{"compound": "tetragonal FeNb2PdSn2", "space_group": "I-42d, No. 122", "method": "HSE06 + spin-orbit coupling", "Seebeck coefficient along a at zero doping and T = 600 K [μV/K]": -8, "Seebeck coefficient along a at zero doping and T = 900 K [μV/K]": -9, "intrinsic Scc(600 K) [μV/K]": -642, "intrinsic Scc(900 K) [μV/K]": -456}
{"compound": "rhombohedral CdHgS2", "space_group": "R3m, No. 160", "method": "r²SCAN + spin-orbit coupling", "remark": "The undoped crystal's own electrons and holes change the coefficient by 10 μV/K or more up to 10¹⁸ per cm³ at 600 K and up to 10¹⁹ at 900 K, and the second set's often at heavier doping and lower temperature too. Those values, of which some even have their sign reversed, hang on the gap, and on giving electrons and holes the same relaxation time. r2SCAN usually makes a gap too narrow. HSE06 gives these bands a gap of 1.11 eV", "intrinsic Seebeck coefficient at room temperature [μV/K]": -680, "intrinsic Seebeck coefficient at 600 K [μV/K]": -316, "intrinsic Seebeck coefficient at 900 K [μV/K]": -198}
{"compound": "rhombohedral SbSe3Si", "space_group": "R-3, No. 148", "method": "r²SCAN + spin-orbit coupling", "remark": "The undoped crystal's own electrons and holes change the coefficient by 10 μV/K or more up to 10¹⁹ per cm³ at 900 K, and the second set's often at heavier doping and lower temperature too. Those values hang on the gap, and on giving electrons and holes the same relaxation time. r2SCAN usually makes a gap too narrow. HSE06 gives these bands a gap of 0.89 eV", "Seebeck coefficient along a at zero doping and T = 600 K [μV/K]": -435, "Seebeck coefficient along a at zero doping and T = 900 K [μV/K]": -243, "intrinsic Scc(600 K) [μV/K]": 280, "intrinsic Scc(900 K) [μV/K]": 256}
{"compound": "tetragonal O6PdSr2Ti", "space_group": "I4/m, No. 87", "method": "r²SCAN + spin-orbit coupling", "remark": "The undoped crystal's own electrons and holes change the coefficient by 10 μV/K or more up to 10¹⁸ per cm³ at 600 K and up to 10¹⁹ at 900 K, and the second set's often at heavier doping and lower temperature too. Those values, of which some even have their sign reversed, hang on the gap, and on giving electrons and holes the same relaxation time. r2SCAN usually makes a gap too narrow. HSE06 gives these bands a gap of 2.27 eV", "intrinsic Seebeck coefficient at 600 K [μV/K]": -721, "intrinsic Seebeck coefficient at 900 K [μV/K]": -496}
{"compound": "TiS", "space_group": "P-6m2", "method": "r²SCAN + spin-orbit coupling", "remark": "The undoped crystal's own electrons and holes change the coefficient by 10 μV/K or more up to 10²⁰ per cm³ at 300 K, up to 10²¹ at 600 K and up to 10²¹ at 900 K, and the second set's often at heavier doping and lower temperature too. Those values hang on the overlap, and on giving electrons and holes the same relaxation time. r2SCAN can close a real gap. HSE06 gives these bands no gap", "Seebeck coefficient along a at zero doping and T = 300 K [μV/K]": 14, "Seebeck coefficient along a at zero doping and T = 600 K [μV/K]": 35, "Seebeck coefficient along a at zero doping and T = 900 K [μV/K]": 46, "intrinsic Scc(300 K) [μV/K]": 8, "intrinsic Scc(600 K) [μV/K]": 13, "intrinsic Scc(900 K) [μV/K]": 1}
{"compound": "hexagonal MoS8W3", "space_group": "P-6m2, No. 187", "method": "HSE06 + spin-orbit coupling", "intrinsic Seebeck coefficient at 900 K [μV/K]": -57}
{"compound": "orthorhombic Ba2Ge", "space_group": "Pnma, No. 62", "method": "HSE06 + spin-orbit coupling", "intrinsic Scc(300 K) [μV/K]": -123}
{"compound": "monoclinic AsSb2Se2", "space_group": "C2/m, No. 12", "method": "HSE06 + spin-orbit coupling", "intrinsic Seebeck coefficient at room temperature [μV/K]": -185, "intrinsic Seebeck coefficient at 600 K [μV/K]": -122, "intrinsic Seebeck coefficient at 900 K [μV/K]": -101}
{"compound": "tetragonal AgAlTe4Zn2", "space_group": "I-42m, No. 121", "method": "r²SCAN + spin-orbit coupling", "intrinsic Seebeck coefficient at 900 K [μV/K]": -474}
{"compound": "Tl2Te3", "space_group": "C2/c", "method": "HSE06 + spin-orbit coupling", "intrinsic Seebeck coefficient at 600 K [μV/K]": -292, "intrinsic Seebeck coefficient at 900 K [μV/K]": -250}
{"compound": "orthorhombic Ba2SSe3Ti", "space_group": "Immm, No. 71", "method": "r²SCAN + spin-orbit coupling", "remark": "The undoped crystal's own electrons and holes change the coefficient by 10 μV/K or more up to 10²⁰ per cm³ at 300 K, up to 10²⁰ at 600 K and up to 10²¹ at 900 K, and the second set's often at heavier doping and lower temperature too. Those values, of which some even have their sign reversed, hang on the gap, and on giving electrons and holes the same relaxation time. r2SCAN usually makes a gap too narrow. HSE06 gives these bands a gap of 0.36 eV", "Seebeck coefficient along a at zero doping and T = 300 K [μV/K]": -89, "Seebeck coefficient along a at zero doping and T = 600 K [μV/K]": -65, "Seebeck coefficient along a at zero doping and T = 900 K [μV/K]": -55, "Seebeck coefficient Sb of the undoped material at room temperature [μV/K]": -43, "Seebeck coefficient Sb of the undoped material at 600 K [μV/K]": -30, "Seebeck coefficient Sb of the undoped material at 900 K [μV/K]": -28}
{"compound": "YNiBC", "space_group": "P4/nmm", "method": "r²SCAN + spin-orbit coupling", "remark": "The undoped crystal's own electrons and holes change the coefficient by 10 μV/K or more up to 10²¹ per cm³ at 300 K, up to 10²¹ at 600 K and up to 10²¹ at 900 K, and the second set's often at heavier doping and lower temperature too. Those values, of which some even have their sign reversed, hang on the overlap, and on giving electrons and holes the same relaxation time. r2SCAN can close a real gap. HSE06 gives these bands no gap", "intrinsic Seebeck coefficient at room temperature [μV/K]": -5, "intrinsic Seebeck coefficient at 600 K [μV/K]": -9, "intrinsic Seebeck coefficient at 900 K [μV/K]": -13}
{"compound": "tetragonal Hg4SSeTe2", "space_group": "I-42m, No. 121", "method": "r²SCAN + spin-orbit coupling", "remark": "The undoped crystal's own electrons and holes change the coefficient by 10 μV/K or more up to 10¹⁹ per cm³ at 300 K, up to 10²⁰ at 600 K and up to 10²⁰ at 900 K, and the second set's often at heavier doping and lower temperature too. Those values, of which some even have their sign reversed, hang on the gap, and on giving electrons and holes the same relaxation time. r2SCAN usually makes a gap too narrow. HSE06 gives these bands no gap", "Seebeck coefficient along a at zero doping and T = 300 K [μV/K]": -68, "Seebeck coefficient along a at zero doping and T = 600 K [μV/K]": -47, "Seebeck coefficient along a at zero doping and T = 900 K [μV/K]": -36, "intrinsic Scc(300 K) [μV/K]": -15, "intrinsic Scc(600 K) [μV/K]": -45, "intrinsic Scc(900 K) [μV/K]": -47}
{"compound": "cubic AsAuBa2", "space_group": "Fm-3m, No. 225", "method": "HSE06 + spin-orbit coupling", "intrinsic Seebeck coefficient at 600 K [μV/K]": -250, "intrinsic Seebeck coefficient at 900 K [μV/K]": -163}
{"compound": "rhombohedral BiSe3Si", "space_group": "R-3, No. 148", "method": "r²SCAN + spin-orbit coupling", "remark": "The undoped crystal's own electrons and holes change the coefficient by 10 μV/K or more up to 10¹⁸ per cm³ at 600 K and up to 10¹⁹ at 900 K, and the second set's often at heavier doping and lower temperature too. Those values hang on the gap, and on giving electrons and holes the same relaxation time. r2SCAN usually makes a gap too narrow. HSE06 gives these bands a gap of 0.72 eV", "intrinsic Seebeck coefficient at room temperature [μV/K]": -324, "intrinsic Seebeck coefficient at 600 K [μV/K]": -136, "intrinsic Seebeck coefficient at 900 K [μV/K]": -39}
{"compound": "CaPtO3", "space_group": "Cmcm", "method": "r²SCAN + spin-orbit coupling", "intrinsic Seebeck coefficient at 900 K [μV/K]": -385}
{"compound": "tetragonal FSbSe2Sr", "space_group": "P4/nmm, No. 129", "method": "r²SCAN + spin-orbit coupling", "remark": "The undoped crystal's own electrons and holes change the coefficient by 10 μV/K or more up to 10¹⁹ per cm³ at 300 K, up to 10¹⁹ at 600 K and up to 10²⁰ at 900 K, and the second set's often at heavier doping and lower temperature too. Those values, of which some even have their sign reversed, hang on the gap, and on giving electrons and holes the same relaxation time. r2SCAN usually makes a gap too narrow. HSE06 gives these bands a gap of 0.06 eV", "intrinsic Seebeck coefficient at room temperature [μV/K]": 21, "intrinsic Seebeck coefficient at 600 K [μV/K]": 1, "intrinsic Seebeck coefficient at 900 K [μV/K]": -34}
{"compound": "monoclinic As4Ba2CaIn2", "space_group": "C2/m, No. 12", "method": "HSE06 + spin-orbit coupling", "intrinsic Seebeck coefficient at 600 K [μV/K]": -262, "intrinsic Seebeck coefficient at 900 K [μV/K]": -178}
{"compound": "In2GeS", "space_group": "I-42d", "method": "r²SCAN + spin-orbit coupling", "remark": "The undoped crystal's own electrons and holes change the coefficient by 10 μV/K or more up to 10¹⁹ per cm³ at 600 K and up to 10²⁰ at 900 K, and the second set's often at heavier doping and lower temperature too. Those values, of which some even have their sign reversed, hang on the gap, and on giving electrons and holes the same relaxation time. r2SCAN usually makes a gap too narrow. HSE06 gives these bands a gap of 0.70 eV", "Seebeck coefficient along a at zero doping and T = 300 K [μV/K]": -528, "Seebeck coefficient along a at zero doping and T = 600 K [μV/K]": -233, "Seebeck coefficient along a at zero doping and T = 900 K [μV/K]": -154, "intrinsic Scc(300 K) [μV/K]": -533, "intrinsic Scc(600 K) [μV/K]": -230, "intrinsic Scc(900 K) [μV/K]": -148}
{"compound": "monoclinic Ag2GeHgS4", "space_group": "Pc, No. 7", "method": "r²SCAN + spin-orbit coupling", "remark": "The undoped crystal's own electrons and holes change the coefficient by 10 μV/K or more up to 10¹⁹ per cm³ at 900 K, and the second set's often at heavier doping and lower temperature too. Those values hang on the gap, and on giving electrons and holes the same relaxation time. r2SCAN usually makes a gap too narrow. HSE06 gives these bands a gap of 1.54 eV", "intrinsic thermopower along the most conductive direction at 600 K [μV/K]": -606, "intrinsic thermopower along the most conductive direction at 900 K [μV/K]": -408, "zero-doping Seebeck coefficient at 600 K in the second most conductive principal direction [μV/K]": -591, "zero-doping Seebeck coefficient at 900 K in the second most conductive principal direction [μV/K]": -406, "thermoelectric power of the undoped crystal along its least conducting principal axis at 600 K [μV/K]": -594, "thermoelectric power of the undoped crystal along its least conducting principal axis at 900 K [μV/K]": -410}
{"compound": "rhombohedral InSbSeSn", "space_group": "R3m, No. 160", "method": "r²SCAN + spin-orbit coupling", "remark": "The undoped crystal's own electrons and holes change the coefficient by 10 μV/K or more up to 10²⁰ per cm³ at 300 K, up to 10²⁰ at 600 K and up to 10²¹ at 900 K, and the second set's often at heavier doping and lower temperature too. Those values hang on the overlap, and on giving electrons and holes the same relaxation time. r2SCAN can close a real gap. HSE06 gives these bands no gap", "Seebeck coefficient along a at zero doping and T = 300 K [μV/K]": 25, "Seebeck coefficient along a at zero doping and T = 600 K [μV/K]": 29, "Seebeck coefficient along a at zero doping and T = 900 K [μV/K]": 25, "intrinsic Scc(300 K) [μV/K]": -9, "intrinsic Scc(600 K) [μV/K]": -16, "intrinsic Scc(900 K) [μV/K]": -17}
{"compound": "monoclinic Hg3Se2Te", "space_group": "Cc, No. 9", "method": "r²SCAN + spin-orbit coupling", "remark": "The undoped crystal's own electrons and holes change the coefficient by 10 μV/K or more up to 10¹⁹ per cm³ at 300 K, up to 10²⁰ at 600 K and up to 10²⁰ at 900 K, and the second set's often at heavier doping and lower temperature too. Those values, of which some even have their sign reversed, hang on the gap, and on giving electrons and holes the same relaxation time. r2SCAN can close a real gap. HSE06 gives these bands a gap of 0.01 eV", "intrinsic Seebeck coefficient at room temperature [μV/K]": -54, "intrinsic Seebeck coefficient at 600 K [μV/K]": -50, "intrinsic Seebeck coefficient at 900 K [μV/K]": -44}
{"compound": "Mg2TeS", "space_group": "R3m", "method": "r²SCAN + spin-orbit coupling", "Seebeck coefficient along a at zero doping and T = 900 K [μV/K]": -213, "intrinsic Scc(900 K) [μV/K]": -1136}
{"compound": "Ag2ZnSiTe4", "space_group": "I-42m", "method": "r²SCAN + spin-orbit coupling", "remark": "The undoped crystal's own electrons and holes change the coefficient by 10 μV/K or more up to 10¹⁸ per cm³ at 600 K and up to 10¹⁹ at 900 K, and the second set's often at heavier doping and lower temperature too. Those values, of which some even have their sign reversed, hang on the gap, and on giving electrons and holes the same relaxation time. r2SCAN usually makes a gap too narrow. HSE06 gives these bands a gap of 0.75 eV", "Seebeck coefficient along a at zero doping and T = 300 K [μV/K]": -304, "Seebeck coefficient along a at zero doping and T = 600 K [μV/K]": -216, "Seebeck coefficient along a at zero doping and T = 900 K [μV/K]": -158, "intrinsic Scc(300 K) [μV/K]": -361, "intrinsic Scc(600 K) [μV/K]": -178, "intrinsic Scc(900 K) [μV/K]": -106}